PBE barriers and bonds in kinetic Monte Carlo predicts that homoepitaxial growth of Rh on Rh(100) at 620 K with a flux of 0.1 ML s⁻¹ has a decimal logarithm of the island density per square centimetre of 12.25 and an uncovered seed fraction at 1 ML of 9.41 %.